Formula; Symmetry; System; Method; Result
Ba2Rh2In; Immm, orthorhombic; -; r²SCAN; "electric field gradient (EFG) V_zz at barium nuclei -13.7 ×10²¹ V/m²; quadrupole asymmetry parameter for barium 0.42; absolute value of eQV_zz/h at the barium nucleus 78.2 MHz; maximum barium nuclear quadrupole resonance (NQR) frequency 40.3 MHz; electric field gradient (EFG) V_zz at rhodium nuclei -6.17 ×10²¹ V/m²; quadrupole asymmetry parameter for rhodium 0.31"
Zn2Si2SbAs3; C2, monoclinic; O atom occupying an As lattice site (OAs), 4c (0.25, 0.27, 0.74); r2SCAN with HSE06 band edges; "(-1/+1) thermodynamic transition level above the valence band edge 0.81 eV; (-1/+1) thermodynamic transition level below the conduction band edge 0.57 eV"
PtSSe; C2/m, monoclinic; two-dimensional crystal, 1 monolayer; r2SCAN+D3(BJ); cleavage energy 0.41 J/m²
Cu6Mn9O20; Cm, monoclinic; -; r2SCAN+U+rVV10; formation energy per atom -1.57 eV atom⁻¹
HgNpGe2O8; C2/m, monoclinic; -; r²SCAN; "formation energy relative to the convex hull 99 meV/atom; cohesion energy 4.81 eV atom⁻¹; theoretical density 5.89 g/cm3; formation energy per atom including spin-orbit coupling -1.896 eV atom⁻¹"
C40H24F4N2O8Rh2; P-1, triclinic; -; r2SCAN+rVV10; bulk modulus 10 GPa
Ga2GeS(1 1 0) slab; I-42d, tetragonal; -; r2SCAN+rVV10; surface IP 5.13 eV
TaCu2Pd; Pmmn, orthorhombic; -; PET-OMat-S (machine-learned potential); "Voigt–Reuss–Hill shear modulus 68.94 GPa; Young's modulus (Voigt–Reuss–Hill average) 182.2 GPa; highest zone-center phonon frequency of the computed cell 230.0 cm^-1; VRH Poisson's ratio 0.322; v_L (polycrystal) 4.643 km/s; transverse sound velocity v_t of the polycrystalline aggregate 2.380 km/s"
Ni6O7; P-1, triclinic; -; r2SCAN+U; "average partial charge on nickel by Bader partitioning 1.36 e; average partial charge on oxygen by Bader partitioning -1.16 e"
LuBi(BO3)2; R-3, rhombohedral; vacancy on the B sublattice (VB), in the growth limit that most favours this defect; r2SCAN with HSE06 band edges; formation energy at the VBM for charge state -3 9.34 eV
YScIn2N4; I-4m2, tetragonal; fixed YScGa2N4 cell; LMBJ; CBM effective mass 0.64 m0
CdZn3S4; Pmn2_1, orthorhombic; -; r2SCAN+rVV10; "theoretical density 4.39 g/cm3; energy relative to competing phases 7 meV/atom; cohesion energy 3.24 eV atom⁻¹"